Simulation summary

Within r²SCAN with HSE06 band edges, Al on Sn's site in Ruddlesden-Popper Sr2SnO4 [I4/mmm] (in the growth that favours it most) (remark: further charges may be stable) is found to have a formation energy E<sub>f</sub> of the defect with charge -1 for a Fermi level at the top of the valence band of 2.13 eV.